First-principles data

| formula | space group | method | result |
|---|---|---|---|
| orthorhombic RbPbClF2 | Cmcm, orthorhombic | DFT (r2SCAN) | average Rb Bader charge 0.88 e; average Pb Bader charge 1.52 e; average Cl Bader charge -0.82 e; average F Bader charge -0.79 e |
| K4PuF10 | C2/m | r2SCAN+U | average K Bader charge 0.91 e; average Pu Bader charge 2.98 e; average F Bader charge -0.66 e |
| orthorhombic CsHSi2O5 | Pnma, orthorhombic | DFT (r2SCAN) | average Cs Bader charge 0.91 e; average H Bader charge 0.66 e; average Si Bader charge 3.34 e; average O Bader charge -1.65 e |
| Ni7GaSb2As2 | I4/mmm | DFT (r2SCAN) | average Ni Bader charge -0.09 e; average Ga Bader charge 0.43 e; average Sb Bader charge 0.26 e; average As Bader charge -0.15 e |
| triclinic Rb2MgPu3O12 | P-1, triclinic | r2SCAN+U | average Rb Bader charge 0.93 e; average Mg Bader charge 1.78 e; average Pu Bader charge 2.77 e; average O Bader charge -1.00 e |
| monoclinic Ti2Mo4Ga3C3 | C2/c, monoclinic | DFT (r2SCAN) | average Ti Bader charge 1.50 e; average Mo Bader charge 0.83 e; average Ga Bader charge -0.48 e; average C Bader charge -1.63 e |
| orthorhombic ScZr2Au3 | Cmmm, orthorhombic | DFT (r2SCAN) | average Sc Bader charge 1.66 e; average Zr Bader charge 1.55 e; average Au Bader charge -1.59 e |
| cubic Ce2Rh6P | Fm-3m, cubic | DFT (r2SCAN) | average Ce Bader charge 1.51 e; average Rh Bader charge -0.52 e; average P Bader charge 0.07 e |
| hexagonal Y6NiGa2 | P-62m, hexagonal | DFT (r2SCAN) | average Y Bader charge 1.19 e; average Ni Bader charge -2.72 e; average Ga Bader charge -2.21 e |
| Ca3Pt3Ge | C2/m | DFT (r2SCAN) | average Ca Bader charge 1.39 e; average Pt Bader charge -1.45 e; average Ge Bader charge 0.18 e |
| orthorhombic WCo5Pt6 | Cmmm, orthorhombic | DFT (r2SCAN) | average W Bader charge 1.27 e; average Co Bader charge 0.52 e; average Pt Bader charge -0.64 e |
| tetragonal ZrMnRu2 | P4/mmm, tetragonal | DFT (r2SCAN) | average Zr Bader charge 1.58 e; average Mn Bader charge 0.60 e; average Ru Bader charge -1.09 e |
| VCuSn2 | P4/nmm | DFT (r2SCAN) | average V Bader charge 0.86 e; average Cu Bader charge -0.30 e; average Sn Bader charge -0.28 e |
| Ca3O2(AsO4) | Cmc21 | DFT (r2SCAN) | average Ca Bader charge 1.61 e; average As Bader charge 2.77 e; average O Bader charge -1.26 e |
| orthorhombic YPt2Zn5 | Immm, orthorhombic | DFT (r2SCAN) | average Y Bader charge 1.81 e; average Pt Bader charge -1.41 e; average Zn Bader charge 0.20 e |
| tetragonal Mg3InSn4 | P4/mmm, tetragonal | DFT (r2SCAN) | average Mg Bader charge 1.47 e; average In Bader charge -0.14 e; average Sn Bader charge -1.07 e |
| hexagonal arsenic pentafluoride | P63/mmc, hexagonal | r2SCAN+rVV10 | average As Bader charge 3.21 e; average F Bader charge -0.64 e |
| cristobalite-like germanium diselenide | I-42d, tetragonal | r2SCAN+rVV10 | average Ge Bader charge 1.01 e; average Se Bader charge -0.50 e |
| triclinic C10H40Mn2N10S6Sn2 | P-1, triclinic | r2SCAN+rVV10 | average N Bader charge -1.17 e; average H Bader charge 0.21 e; average Mn Bader charge 1.42 e; average Sn Bader charge 1.57 e; average C Bader charge 0.34 e; average S Bader charge -1.01 e |
| orthorhombic Fr3InAs2 | Ibam, orthorhombic | r2SCAN+rVV10 | average Fr Bader charge 0.68 e; average In Bader charge 0.63 e; average As Bader charge -1.33 e |
| triclinic EuMo(PO4)2 | P-1, triclinic | r2SCAN+U | average Eu Bader charge 2.07 e; average Mo Bader charge 2.25 e; average P Bader charge 3.88 e; average O Bader charge -1.51 e |
| rhombohedral LaPd2Zn | R-3m, rhombohedral | DFT (r2SCAN) | average La Bader charge 1.55 e; average Pd Bader charge -0.87 e; average Zn Bader charge 0.19 e |
| orthorhombic GdThPd2 | Amm2, orthorhombic | DFT (r2SCAN) | average Gd Bader charge 1.49 e; average Th Bader charge 1.56 e; average Pd Bader charge -1.52 e |
| hexagonal LaRh6GeSb3 | P-6m2, hexagonal | DFT (r2SCAN) | average La Bader charge 1.54 e; average Rh Bader charge -0.43 e; average Ge Bader charge 0.41 e; average Sb Bader charge 0.22 e |
| monoclinic Sr2Pb3SnSe6 | C2/m, monoclinic | r2SCAN+rVV10 | average Sr Bader charge 1.49 e; average Pb Bader charge 0.96 e; average Sn Bader charge 0.94 e; average Se Bader charge -1.13 e |
| orthorhombic SrZn2In5 | Immm, orthorhombic | DFT (r2SCAN) | average Sr Bader charge 1.41 e; average Zn Bader charge -0.29 e; average In Bader charge -0.17 e |
| LiSnO(AsO4) | C2/c | DFT (r2SCAN) | average Li Bader charge 0.91 e; average Sn Bader charge 2.68 e; average As Bader charge 2.87 e; average O Bader charge -1.29 e |
| MnFeAl | P4/nmm | DFT (r2SCAN) | average Mn Bader charge -0.15 e; average Fe Bader charge -0.66 e; average Al Bader charge 0.81 e |
| tetragonal LaCeHgO2 | I4mm, tetragonal | DFT (r2SCAN) | average La Bader charge 1.91 e; average Ce Bader charge 1.91 e; average Hg Bader charge -1.11 e; average O Bader charge -1.35 e |
| orthorhombic Cu2ZnO4 | Pbcm, orthorhombic | DFT (r2SCAN) | average Cu Bader charge 1.31 e; average Zn Bader charge 1.41 e; average O Bader charge -1.01 e |
| tetragonal Pd2PtAu9 | P4/mmm, tetragonal | DFT (r2SCAN) | average Pd Bader charge 0.08 e; average Pt Bader charge -0.11 e; average Au Bader charge -0.01 e |
| hexagonal ThNiIn | P-62m, hexagonal | DFT (r2SCAN) | average Th Bader charge 1.46 e; average Ni Bader charge -1.07 e; average In Bader charge -0.39 e |